Simulation summary

Calculations on the (110) surface of Pd5Ge (C2/m) (8.9 Å film) with GGA-PBEsol yield a specific surface energy of 1.6 J m⁻².
Calculations on the (2-1-16) surface of LuMg2SbO6 (R-3) with r²SCAN yield a specific surface energy of 1.3 J m⁻².